We ran r2SCAN on Al2Si5P3 in I-4m2 and found that its net moment is 0.00 μB/formula unit. When Sr2Ca3Sb3 in P63/mcm is calculated with r2SCAN+rVV10, the net moment is 0.90 μB/formula unit.